{"compound": "Au5Cd", "space_group": "P-62m", "method": "PBEsol", "unit cell volume (6 atoms) [Å³]": 104.0}
{"compound": "tantalum tin selenide TaSnSe2", "space_group": "P-6m2, No. 187", "method": "MACE-MPA-0 (machine-learned potential)", "cell volume (Z = 1) [Å³]": 96.48}
{"compound": "lanthanum nickel platinum silicide La4NiPt3Si4", "space_group": "C2, No. 5", "method": "MACE-MPA-0 (machine-learned potential)", "unit cell volume (24 atoms) [Å³]": 530.2}
{"compound": "La10US16", "space_group": "P-4", "method": "r2SCAN", "cell volume (Z = 1) [Å³]": 669.1}
{"compound": "tin oxide SnO", "space_group": "P6_3mc, No. 186", "method": "r²SCAN+rVV10", "volume of the unit cell [Å³]": 150.6, "number of atoms in the cell": 8, "volume per atom [Å³]": 18.82}
{"compound": "SnGe", "space_group": "R3m", "method": "PET-MAD-S 1.6 (machine-learned potential)", "conventional cell volume (hexagonal axes) [Å³]": 701.9, "number of formula units Z": 12}
{"compound": "Ga3Al2N4P", "space_group": "Cm, No. 8", "method": "PBEsol", "cell volume (20 atoms) [Å³]": 247.7}
{"compound": "In2GaB2N5", "space_group": "R3m, No. 160", "method": "PET-OMat-S (machine-learned potential)", "unit cell volume (hexagonal axes, Z = 3) [Å³]": 329.8}
{"compound": "Be2CdZnTe3Se", "space_group": "Cm, No. 8", "method": "PET-MAD-S 1.6 (machine-learned potential)", "conventional cell volume [Å³]": 405.3, "number of atoms in the cell": 16}
{"compound": "In2TeSe", "space_group": "R3m, No. 160", "method": "LDA", "unit cell volume (hexagonal axes) [Å³]": 369.3, "number of formula units Z": 3}
{"compound": "Pd2Si", "space_group": "P-62m", "method": "r2SCAN", "conventional cell volume [Å³]": 127.0, "number of formula units Z": 3}
{"compound": "MgSnO3", "space_group": "Cmcm", "method": "r2SCAN", "volume of the unit cell [Å³]": 216.3, "number of atoms in the cell": 20, "volume per atom [Å³]": 10.82}
{"compound": "HfNi2Si2", "space_group": "I4/mmm", "method": "PET-OMat-S (machine-learned potential)", "unit cell volume (10 atoms) [Å³]": 135.3}
{"compound": "InAlNSb", "space_group": "R3m, No. 160", "method": "vdW-DF2", "cell volume (hexagonal axes) [Å³]": 298.8, "number of atoms in the cell": 12}
{"compound": "Na3IBr6", "space_group": "P2_1/c, No. 14", "method": "r²SCAN+rVV10", "conventional cell volume [Å³]": 608.0, "number of atoms in the cell": 20}
{"compound": "HfNb intermetallic", "space_group": "Cm, No. 8", "method": "PBEsol", "unit cell volume [Å³]": 232.8, "number of atoms in the cell": 12}
{"compound": "Zn3InAl intermetallic", "space_group": "P6_3mc, No. 186", "method": "PET-OMat-S (machine-learned potential)", "unit-cell volume (Z = 2) [Å³]": 181.8}
{"compound": "MgBeSn2As4", "space_group": "I-4", "method": "PBEsol", "unit cell volume [Å³]": 392.7, "number of formula units Z": 2}
{"compound": "Ag", "method": "PET-OMAD-S (machine-learned potential)", "volume of the unit cell (4 atoms) [Å³]": 66.40, "volume per atom [Å³]": 16.60}
{"compound": "lutetium oxide Lu2O3", "space_group": "Ia-3, No. 206", "method": "r2SCAN", "unit cell volume [Å³]": 1124, "number of atoms in the cell": 80, "volume per atom [Å³]": 14.05}
{"compound": "ScMo2Al4 intermetallic", "space_group": "I4/mmm, No. 139", "method": "r2SCAN", "unit cell volume (Z = 2) [Å³]": 230.7}
{"compound": "CsCa(OH)3", "space_group": "R3, No. 146", "method": "r²SCAN+rVV10", "cell volume (hexagonal axes) [Å³]": 315.6, "number of formula units Z": 3}
{"compound": "cesium silver mercury telluride CsAg3HgTe3", "space_group": "Cmme, No. 67", "method": "r²SCAN+rVV10", "volume of the conventional unit cell (Z = 4) [Å³]": 958.4}
{"compound": "iron zinc indium nitride Fe6ZnInN2", "space_group": "R-3m, No. 166", "method": "r2SCAN", "unit cell volume (hexagonal axes) [Å³]": 348.9, "number of atoms in the cell": 30, "volume per atom [Å³]": 11.63}
{"compound": "Lu2NiO5", "space_group": "C2/m", "method": "r²SCAN+U", "unit cell volume [Å³]": 752.0, "number of atoms in the cell": 64, "volume per atom [Å³]": 11.75}
{"compound": "Ba6N2Se3", "space_group": "R-3c, No. 167", "method": "HSE06", "unit cell volume (hexagonal axes, 66 atoms) [Å³]": 2018}
{"compound": "tantalum aluminum boride TaAlB", "space_group": "Cmcm, No. 63", "method": "CHGNet 0.3.0 (machine-learned potential)", "unit cell volume [Å³]": 153.0, "number of atoms in the cell": 12}
{"compound": "SbBr3", "space_group": "R-3, No. 148", "method": "r²SCAN+rVV10", "unit cell volume (hexagonal axes, 24 atoms) [Å³]": 845.0}
{"compound": "CsPuSiS4", "space_group": "P-1, No. 2", "method": "r²SCAN+rVV10", "unit cell volume [Å³]": 379.0, "number of formula units Z": 2}
{"compound": "cesium selenide Cs2Se2", "space_group": "Immm, No. 71", "method": "PBEsol", "unit cell volume (Z = 2) [Å³]": 370.3}
{"compound": "indium thallium fluoride InTlF6", "space_group": "R-3, No. 148", "method": "PBEsol", "unit cell volume (hexagonal axes) [Å³]": 368.7, "number of atoms in the cell": 24}
{"compound": "tin magnesium oxide SnMgO2", "space_group": "P4/nmm, No. 129", "method": "rev-vdW-DF2", "unit cell volume (Z = 2) [Å³]": 139.3}